Calculated properties

Pt<sub>2</sub>Fe [I4<sub>1</sub>/amd, tetragonal] / PBEsol (remark: not the ground state) / total magnetic moment per formula unit: 0.00 μB
CoFe<sub>6</sub>Mn [I4/mmm, tetragonal] / PBEsol (remark: another spin order may be lower) / total magnetic moment per formula unit: 17.03 μB
Au<sub>6</sub>AgBa<sub>2</sub> [Amm2, orthorhombic] / r2SCAN / total magnetic moment per formula unit: 0.00 μB
ZrMnCu<sub>2</sub>Se<sub>4</sub> [Fmm2, orthorhombic] / PBEsol / total magnetic moment per formula unit: 0.00 μB
C40 chromium disilicide [P6<sub>2</sub>22, hexagonal] / r2SCAN / total magnetic moment per formula unit: 0.00 μB
Ag2MgSnS4 [P-42m] / r2SCAN / total magnetic moment per formula unit: 0.00 μB
PtPdFe<sub>2</sub>Te<sub>8</sub> [C2/m, monoclinic] / optB86b-vdW (remark: another spin order may be lower) / total magnetic moment per formula unit: 1.53 μB
Ag<sub>2</sub>CaSiSe<sub>4</sub> [I222, orthorhombic] / HSE06 / total magnetic moment per formula unit: 0.00 μB